First-principles data

According to r²SCAN+rVV10, 2H-GaAs has a conventional cell volume of 90.15 Å³, a number of formula units Z of 2 and a volume per atom of 22.54 Å³.